DFT results

We ran r²SCAN on LaRh2Al10 (Cmcm) and found that its free-carrier plasma frequency is 2.68 eV, its √⟨v_F²⟩ is 3.89 ×10⁵ m/s, its product of electrical resistivity ρ and carrier mean free path λ is 29.4 ×10⁻¹⁶ Ω m², its ω_p,min is 2.36 eV, its maximum plasma energy ħω_p is 3.05 eV and its ρ_0λ along the best axis is 21.9 ×10⁻¹⁶ Ω m².
When Ba4Au3Ga (Pmm2) is calculated with r²SCAN, the free-carrier plasma frequency is 2.86 eV, the √⟨v_F²⟩ is 4.26 ×10⁵ m/s, the product of electrical resistivity ρ and carrier mean free path λ is 27.7 ×10⁻¹⁶ Ω m², the ω_p,min is 1.55 eV, the maximum plasma energy ħω_p is 3.38 eV and the ρ_0λ along the best axis is 20.3 ×10⁻¹⁶ Ω m².